First-principles data

Calculations on CeDy2TmN4 (P2/m) with r2SCAN yield a μ_Ce (4f moments of Dy and Tm not included) of 0.42 μB.